Calculated properties

CuTl2LiS2 (space group #115), element: Cu | a learned potential, harmonic, at constant volume, on a structure that the potential relaxed and DFT didn't | constant-volume heat capacity CV at 298 K (MLIP, harmonic approximation): 138.6 J/(mol K)
Na2Au3Si (space group R-3m), element: Si | a learned potential, harmonic, at constant volume, on a structure that the potential relaxed and DFT didn't | constant-volume heat capacity CV at 298 K (MLIP, harmonic approximation): 143.4 J/(mol K)
SnLu2Te4 (space group #15) | PET-MAD, harmonic, at constant volume, on a structure that the potential relaxed and DFT didn't | constant-volume heat capacity CV at 298 K (MLIP, harmonic approximation): 171.5 J/(mol K)
RuSr3C4N4 (space group #1) | a learned potential, harmonic, at constant volume, on a structure that the potential relaxed and DFT didn't | constant-volume heat capacity CV at 298 K (MLIP, harmonic approximation): 221 J/(mol K)